DFT results

formula & symmetry & method & magnetic moment per atom [Bohr magnetons per atom] \\
\hline
V-Ga-Al compound V₄GaAl & P4/mmm, No. 123 & DFT (r2SCAN) & 0.0 \\